Computed values

silver(I) tricyanomethanide in Ima2, #46, Br_Ag center, 1 in 4 / r2SCAN+rVV10 / computed largest energy gap near the Fermi level: 2.131 eV / computed E_LUMO − E_HOMO: 2.131 eV
Sc-Co-Sn compound Sc5Co4Sn in P4/mmm, #123 / MACE-MPA-0 (machine-learned potential) / cell volume per atom: 17 Å³/atom